{"formula": "GaAl7N8", "sg": "Cm", "case": "Si on Al's site, site 4b at 0.25 0.25 0.5", "xc": "DFT-HSE06", "remark": "further charges may be stable", "donor level (1+/0) above Ev [eV]": 5.17, "donor ionization energy (1+/0) [eV]": 0.06}
{"formula": "trihafnium tetranitride", "sg": "C2/m, No. 12", "case": "S substitutional on N, 4i position, fractional coordinates 0.15, 0, 0.34", "xc": "DFT-HSE06", "remark": "further charges may be stable", "donor level (1+/0) above Ev [eV]": 1.89, "donor ionization energy (1+/0) [eV]": 0.00}
{"formula": "Sr2P2S6", "sg": "P21/c, No. 14", "case": "H interstitial defect", "xc": "DFT-HSE06", "transition level (1+/1-) above Ev [eV]": 2.33, "transition level (1+/1-) below Ec [eV]": 1.94}
{"formula": "Ga(IO3)3", "sg": "P63", "case": "interstitial O", "xc": "DFT-HSE06", "double donor level (2+/1+) above Ev [eV]": 1.45, "double donor level (2+/1+) below Ec [eV]": 3.46, "donor level (1+/0) above Ev [eV]": 1.81, "donor ionization energy (1+/0) [eV]": 3.09, "transition level (0/2-) above Ev [eV]": 2.59, "transition level (0/2-) below Ec [eV]": 2.31}
{"formula": "Zn2HgS3", "sg": "Fdd2, No. 43", "case": "vanadium substitutional on Zn, 8a (0, 0, 1.0)", "xc": "DFT-HSE06", "donor level (1+/0) above Ev [eV]": 1.70, "donor ionization energy (1+/0) [eV]": 0.40}
{"formula": "Lu6Ge4O17", "sg": "P2/c, No. 13", "case": "Sb substitutional on Ge, on the 4g position, fractional coordinates 0.28, 0.08, 0.23", "xc": "r2SCAN with HSE06 band edges", "remark": "further charges may be stable", "transition level (1+/1-) above Ev [eV]": 3.38, "transition level (1+/1-) below Ec [eV]": 1.99}
{"formula": "4H-carborundum", "case": "defect pair of a B substitutional on Si and a Si-site vacancy", "xc": "DFT-HSE06", "remark": "B_Si–v_Si(+1) can rearrange into a lower defect; B_Si–v_Si(0) can rearrange into a lower defect; B_Si–v_Si can rearrange into a lower defect; at or just beyond a band edge in HSE06", "donor level (1+/0) above Ev [eV]": -0.10, "donor ionization energy (1+/0) [eV]": 3.24}
{"formula": "Ag2GeS3", "sg": "Cmc21, No. 36", "case": "Ag-site vacancy", "xc": "DFT-HSE06", "acceptor ionization energy (0/1-) [eV]": 0.12, "acceptor level (0/1-) below Ec [eV]": 1.52}
{"formula": "wurtzite aluminium nitride", "case": "defect pair of a Ga substitutional on Al and a N-site vacancy", "xc": "DFT-r2SCAN", "triple donor level (3+/2+) above Ev [eV]": 0.18, "double donor level (2+/1+) above Ev [eV]": 0.30, "donor level (1+/0) above Ev [eV]": 3.41, "acceptor ionization energy (0/1-) [eV]": 3.96, "double acceptor level (1-/2-) above Ev [eV]": 4.52}
{"formula": "ThBaBr6", "sg": "Pmma, No. 51", "case": "Tb substitutional on Th", "xc": "r2SCAN+rVV10 with HSE06 band edges", "remark": "further charges may be stable; 4f levels left out", "acceptor ionization energy (0/1-) [eV]": 0.97, "acceptor level (0/1-) below Ec [eV]": 3.02}
{"formula": "PdSeO4", "sg": "C2/c", "case": "N on O's site, site 8f at 0.02 0.23 0.08", "xc": "r2SCAN with HSE06 band edges", "donor level (1+/0) above Ev [eV]": 0.97, "donor ionization energy (1+/0) [eV]": 2.33, "acceptor ionization energy (0/1-) [eV]": 2.37, "acceptor level (0/1-) below Ec [eV]": 0.93}
{"formula": "chalcopyrite In0.5Al0.5As", "case": "native As interstitial", "xc": "DFT-HSE06", "remark": "further charges may be stable", "transition level (3+/1+) above Ev [eV]": 0.07, "transition level (3+/1+) below Ec [eV]": 1.57, "donor level (1+/0) above Ev [eV]": 0.89, "donor ionization energy (1+/0) [eV]": 0.75, "acceptor ionization energy (0/1-) [eV]": 1.09, "acceptor level (0/1-) below Ec [eV]": 0.55}
{"formula": "Y3ONS2", "sg": "C2/m, No. 12", "case": "O-site vacancy", "xc": "r2SCAN with HSE06 band edges", "remark": "further charges may be stable", "double donor level (2+/1+) above Ev [eV]": 1.97, "double donor level (2+/1+) below Ec [eV]": 1.27, "donor level (1+/0) above Ev [eV]": 2.74, "donor ionization energy (1+/0) [eV]": 0.50}
{"formula": "SrZnO2", "sg": "Pnma", "case": "Li on Zn's site", "xc": "r2SCAN with HSE06 band edges", "remark": "further charges may be stable", "acceptor ionization energy (0/1-) [eV]": 0.76, "acceptor level (0/1-) below Ec [eV]": 3.09}
{"formula": "Bi2MgS4", "sg": "C2/m", "case": "S vacancy, site 4i at 0.17 0 0.68", "xc": "DD-RSH-CAM", "remark": "further charges may be stable", "transition level (2+/0) above Ev [eV]": 1.45, "transition level (2+/0) below Ec [eV]": 1.00}
{"formula": "MgCd3Te4", "sg": "Amm2", "case": "Te on Cd's site, site 2a at 0 0 0.5", "xc": "r2SCAN+rVV10 with HSE06 band edges", "double donor level (2+/1+) above Ev [eV]": 0.25, "double donor level (2+/1+) below Ec [eV]": 1.67, "donor level (1+/0) above Ev [eV]": 0.55, "donor ionization energy (1+/0) [eV]": 1.36, "acceptor ionization energy (0/1-) [eV]": 1.39, "acceptor level (0/1-) below Ec [eV]": 0.53}
{"formula": "caesium thiocyanate", "sg": "Pnma, No. 62", "case": "H interstitial defect", "xc": "r2SCAN+rVV10 with HSE06 band edges", "donor level (1+/0) above Ev [eV]": 2.69, "donor ionization energy (1+/0) [eV]": 2.75, "acceptor ionization energy (0/1-) [eV]": 2.82, "acceptor level (0/1-) below Ec [eV]": 2.63}
{"formula": "CaSrTeSe", "sg": "R3m, No. 160", "case": "Dy substitutional on Ca", "xc": "r2SCAN+rVV10 with HSE06 band edges", "remark": "4f levels left out", "donor level (1+/0) above Ev [eV]": 2.37, "donor ionization energy (1+/0) [eV]": 0.04}
{"formula": "fergusonite yttrium orthoniobate", "case": "native Y interstitial", "xc": "DFT-HSE06", "triple donor level (3+/2+) above Ev [eV]": 3.52, "triple donor level (3+/2+) below Ec [eV]": 1.71, "triple acceptor level (2-/3-) above Ev [eV]": 5.01, "triple acceptor level (2-/3-) below Ec [eV]": 0.23}
{"formula": "amorphous Al40O60", "case": "Te substitutional on Al, average over sites", "xc": "DFT-HSE06", "remark": "this method failed its lab check; a learned potential made the glass", "triple donor level (3+/2+) above Ev [eV]": 0.91, "triple donor level (3+/2+) below Ec [eV]": 4.55, "double donor level (2+/1+) above Ev [eV]": 0.38, "double donor level (2+/1+) below Ec [eV]": 5.08, "donor level (1+/0) above Ev [eV]": 3.72, "donor ionization energy (1+/0) [eV]": 1.75}
{"formula": "wurtzite-stannite ZnAg2SiS4", "case": "N substitutional on S, 2a (0, 0.65, 0.32)", "xc": "DD-RSH-CAM", "acceptor ionization energy (0/1-) [eV]": 0.87, "acceptor level (0/1-) below Ec [eV]": 2.19}
{"formula": "BaGa2Ge2O8", "sg": "P21/c", "case": "F on O's site, site 4e at 0.43 0.19 0.57", "xc": "r2SCAN with HSE06 band edges", "transition level (1+/1-) above Ev [eV]": 3.91}
{"formula": "ordered Hg0.75Cd0.25S", "sg": "I-42m, No. 121", "case": "H interstitial defect", "xc": "DD-RSH-CAM", "donor level (1+/0) above Ev [eV]": 0.99, "donor ionization energy (1+/0) [eV]": 0.00}
{"formula": "defect chalcopyrite zinc gallium telluride", "case": "native Te interstitial", "xc": "DFT-HSE06", "transition level (2+/0) above Ev [eV]": 0.30, "transition level (2+/0) below Ec [eV]": 1.50, "acceptor ionization energy (0/1-) [eV]": 1.68, "acceptor level (0/1-) below Ec [eV]": 0.12}